Crystal  Symmetry  Functional  Result
Li2RaP2  I4/mmm  r2SCAN  energy above the ground-state hull 0.0 meV/atom; E$_{coh}$ 3.19 eV atom⁻¹; calculated density 4.79 g/cm³; E$_{form}$ (SOC) -0.912 eV atom⁻¹
C6H5AgN2S  P212121  r²SCAN+rVV10  energy above the ground-state hull 253 meV/atom; E$_{coh}$ 4.85 eV atom⁻¹; calculated density 2.22 g/cm³